DFT results

crystal & space group & theory & remark & result \\
\hline
BiCa2I & P3m1, No. 156 & PET-OMat-S+D3(BJ) (machine-learned potential) & - & unit-cell volume 155.9 Å³; number of formula units Z 1 \\
Co4Ni2Pt & Cm, No. 8 & EAM (force field) & - & unit-cell volume (14 atoms) 163.1 Å³ \\
AsAu2Cs3PRb & Pm, No. 6 & OFR2 & - & unit-cell volume 269.3 Å³; number of formula units Z 1 \\
Na2O3Si & Cmc21, No. 36 & r2SCAN meta-GGA & - & unit-cell volume (24 atoms) 305.8 Å³; volume per atom 12.74 Å³ \\
CdLaScZn & F-43m, No. 216 & HSE06 hybrid DFT & - & unit-cell volume (Z = 4) 400.2 Å³ \\
cubic AsB & F-43m, No. 216 & GGA-PBEsol & - & unit-cell volume 109.3 Å³; number of atoms in the cell 8; volume per atom 13.66 Å³ \\
Nb2VW3 & Cmmm & GGA-PBEsol & - & unit-cell volume (Z = 2) 188.9 Å³ \\
Ge2Si2WZr & Amm2, No. 38 & r2SCAN meta-GGA & - & unit-cell volume 187.7 Å³; number of formula units Z 2 \\
Cl6Cs3Tl & P21/c, No. 14 & r2SCAN+rVV10 & - & unit-cell volume (20 atoms) 727.2 Å³; volume per atom 36.36 Å³ \\
GeInTi6 & P-6m2, No. 187 & HISS & - & unit-cell volume (Z = 1) 133.1 Å³ \\
K2CoMnF8 & P21/c & PBE+U & - & unit-cell volume (Z = 2) 351.1 Å³; volume per atom 14.63 Å³ \\
InPdSn & R3m, No. 160 & SevenNet-0 (machine-learned potential) & - & unit-cell volume (hexagonal axes, Z = 3) 200.7 Å³ \\
Cu2Sb & Fm-3m, No. 225 & r2SCAN meta-GGA & - & unit-cell volume (Z = 4) 217.8 Å³; volume per atom 18.15 Å³ \\
AgAl3 & P-3m1, No. 164 & PBE+D3(BJ) & - & unit-cell volume (4 atoms) 64.23 Å³; volume per atom 16.06 Å³ \\
Au9Ca2MgZn2 & C222, No. 21 & r2SCAN meta-GGA & - & unit-cell volume 528.4 Å³; number of atoms in the cell 28 \\
Ir5Ru4V4 & I4/m, No. 87 & r2SCAN meta-GGA & - & unit-cell volume 356.2 Å³; number of formula units Z 2; volume per atom 13.70 Å³ \\
Mn2O6Si & Pbcn, No. 60 & HSE06 hybrid DFT & - & unit-cell volume (Z = 4) 306.4 Å³; volume per atom 8.510 Å³ \\
BiCu4O3 & Cc, No. 9 & r2SCAN+rVV10 & - & unit-cell volume (Z = 20) 2123 Å³; volume per atom 13.27 Å³ \\
Rb2ZnSe2 & Ibam & r2SCAN+rVV10 & - & unit-cell volume (20 atoms) 630.0 Å³ \\
A15 AlNb3 & - & PET-MAD-S 1.6 (machine-learned potential) & - & unit-cell volume (8 atoms) 140.1 Å³; volume per atom 17.52 Å³ \\
InAlSnO5 & C2/m & r2SCAN+rVV10 & - & unit-cell volume 437.4 Å³; number of atoms in the cell 32 \\
1T-CrS2 & - & DFT-LDA & doubtful: the cells may be in different spin or electronic states, so their differences needn't come from the stated change & unit-cell volume 46.98 Å³; number of formula units Z 1 \\
AgCuFe2O4 & P-6m2 & PET-OMat-S (machine-learned potential) & - & unit-cell volume 90.24 Å³; number of formula units Z 1 \\
SnTc2U & P63/mmc, No. 194 & GGA-PBE & - & unit-cell volume (8 atoms) 161.9 Å³ \\
BiZr & Cmcm, No. 63 & DFT-LDA & - & unit-cell volume 574.3 Å³; number of formula units Z 12; volume per atom 23.93 Å³ \\
Se4TiZr & P2/m, No. 10 & PBE+D3(BJ) & - & unit-cell volume 134.2 Å³; number of formula units Z 1; volume per atom 22.37 Å³ \\
Al3InN4 & P63mc, No. 186 & PET-OMat-S (machine-learned potential) & - & unit-cell volume (16 atoms) 189.0 Å³; volume per atom 11.81 Å³ \\
Al2C4Ti3V3 & P-3m1, No. 164 & GGA-PBE & - & unit-cell volume (12 atoms) 141.8 Å³ \\
Na2O3S3Sb2 & R3, No. 146 & GGA-PBEsol & - & unit-cell volume (hexagonal axes) 553.8 Å³; number of atoms in the cell 30 \\
Ti3Pd4Si4 & Immm & r2SCAN meta-GGA & - & unit-cell volume (Z = 2) 329.4 Å³ \\
infinite-layer CuO2Sr & P4/mmm, No. 123 & r2SCAN meta-GGA & - & unit-cell volume 52.60 Å³; number of formula units Z 1 \\
Ge4Hf4NiPt3 & R3m, No. 160 & GGA-PBEsol & - & unit-cell volume (hexagonal axes, 36 atoms) 660.2 Å³ \\